Computed values

tetragonal ZnReTi2 (space group P4/mmm, No. 123) | r2SCAN meta-GGA | mean Bader atomic volume of titanium 10.2 Å³ | mean Bader atomic volume of rhenium 22.4 Å³ | mean Bader atomic volume of zinc 18.1 Å³
hR6-CaSi2 | r2SCAN meta-GGA | mean Bader atomic volume of calcium 14.5 Å³ | mean Bader atomic volume of silicon 25.5 Å³
tetragonal GdCeAs (space group I4/mmm, No. 139) | r2SCAN meta-GGA | mean Bader atomic volume of cerium 23.2 Å³ | mean Bader atomic volume of gadolinium 20.4 Å³ | mean Bader atomic volume of arsenic 30.2 Å³
orthorhombic TiO2 (space group Pnma, No. 62) | r2SCAN meta-GGA | mean Bader atomic volume of titanium 7.8 Å³ | mean Bader atomic volume of oxygen 17.5 Å³
tetragonal SnRhNiTi (space group I-4m2, No. 119) | r2SCAN meta-GGA | mean Bader atomic volume of titanium 9.9 Å³ | mean Bader atomic volume of nickel 13.6 Å³ | mean Bader atomic volume of rhodium 18.9 Å³ | mean Bader atomic volume of tin 17.3 Å³
tetragonal FeNaRb2OF5 (space group I4mm, No. 107) | r²SCAN+U | mean Bader atomic volume of rubidium 23.1 Å³ | mean Bader atomic volume of sodium 8.0 Å³ | mean Bader atomic volume of iron 6.7 Å³ | mean Bader atomic volume of oxygen 15.2 Å³ | mean Bader atomic volume of fluorine 14.4 Å³
BiScS2 (space group P1) | r²SCAN+rVV10 | mean Bader atomic volume of bismuth 33.1 Å³ | mean Bader atomic volume of scandium 10.1 Å³ | mean Bader atomic volume of sulfur 28.6 Å³
orthorhombic Al6Ni6Zr (space group Immm, No. 71) | r2SCAN meta-GGA | mean Bader atomic volume of zirconium 14.6 Å³ | mean Bader atomic volume of nickel 17.0 Å³ | mean Bader atomic volume of aluminum 8.6 Å³
orthorhombic GaBF4 (space group Pnma, No. 62) | r2SCAN meta-GGA | mean Bader atomic volume of gallium 22.5 Å³ | mean Bader atomic volume of boron 1.0 Å³ | mean Bader atomic volume of fluorine 15.0 Å³
MnNi4Pt (space group F-43m) | r2SCAN meta-GGA | mean Bader atomic volume of manganese 10.6 Å³ | mean Bader atomic volume of nickel 10.7 Å³ | mean Bader atomic volume of platinum 18.4 Å³
Rb3SF (space group P4/mbm) | r²SCAN+rVV10 | mean Bader atomic volume of rubidium 27.6 Å³ | mean Bader atomic volume of sulfur 47.9 Å³ | mean Bader atomic volume of fluorine 15.2 Å³
orthorhombic MgLaH5 (space group Cmcm, No. 63) | r2SCAN meta-GGA | mean Bader atomic volume of lanthanum 20.0 Å³ | mean Bader atomic volume of magnesium 5.2 Å³ | mean Bader atomic volume of hydrogen 8.8 Å³
tetragonal Pt14NiW (space group P4/mmm, No. 123) | r2SCAN meta-GGA | mean Bader atomic volume of tungsten 12.1 Å³ | mean Bader atomic volume of nickel 9.9 Å³ | mean Bader atomic volume of platinum 15.6 Å³
TaPt6Cu5 (space group Cmmm) | r2SCAN meta-GGA | mean Bader atomic volume of tantalum 11.4 Å³ | mean Bader atomic volume of platinum 17.3 Å³ | mean Bader atomic volume of copper 10.4 Å³
triclinic C22H32CuF2N4O6 (space group P-1, No. 2) | r²SCAN+rVV10 | mean Bader atomic volume of nitrogen 11.1 Å³ | mean Bader atomic volume of hydrogen 5.2 Å³ | mean Bader atomic volume of copper 10.1 Å³ | mean Bader atomic volume of carbon 9.0 Å³ | mean Bader atomic volume of oxygen 15.9 Å³ | mean Bader atomic volume of fluorine 16.6 Å³
monoclinic In3ZrSc (space group P2_1/c, No. 14) | r2SCAN meta-GGA | mean Bader atomic volume of scandium 13.5 Å³ | mean Bader atomic volume of zirconium 19.0 Å³ | mean Bader atomic volume of indium 26.9 Å³
orthorhombic Bi8InSr4 (space group Pmm2, No. 25) | r²SCAN+rVV10 | mean Bader atomic volume of strontium 21.5 Å³ | mean Bader atomic volume of indium 29.9 Å³ | mean Bader atomic volume of bismuth 40.3 Å³
rhombohedral Ga3Li2SbO8 (space group R-3m, No. 166) | r2SCAN meta-GGA | mean Bader atomic volume of lithium 3.2 Å³ | mean Bader atomic volume of gallium 7.1 Å³ | mean Bader atomic volume of antimony 8.9 Å³ | mean Bader atomic volume of oxygen 13.9 Å³
tetragonal AgAsSe2 (space group P4mm, No. 99) | r2SCAN meta-GGA | mean Bader atomic volume of silver 20.1 Å³ | mean Bader atomic volume of arsenic 19.8 Å³ | mean Bader atomic volume of selenium 25.3 Å³
tetragonal CdDy2Ge2 (space group P4/mbm, No. 127) | r2SCAN meta-GGA | mean Bader atomic volume of dysprosium 17.9 Å³ | mean Bader atomic volume of cadmium 25.1 Å³ | mean Bader atomic volume of germanium 24.8 Å³
Fr2TaF7 (space group C2/c) | r2SCAN meta-GGA | mean Bader atomic volume of francium 40.4 Å³ | mean Bader atomic volume of tantalum 8.6 Å³ | mean Bader atomic volume of fluorine 15.5 Å³
Bi12TiO20 (space group I23) | r2SCAN meta-GGA | mean Bader atomic volume of bismuth 19.9 Å³ | mean Bader atomic volume of titanium 8.1 Å³ | mean Bader atomic volume of oxygen 14.3 Å³
trigonal V2BaCl6 (space group P-31m, No. 162) | r²SCAN+U+rVV10 | mean Bader atomic volume of barium 27.9 Å³ | mean Bader atomic volume of vanadium 11.4 Å³ | mean Bader atomic volume of chlorine 31.3 Å³
Pd5AuIn4 (space group P4/mmm) | r2SCAN meta-GGA | mean Bader atomic volume of palladium 17.8 Å³ | mean Bader atomic volume of gold 18.7 Å³ | mean Bader atomic volume of indium 16.0 Å³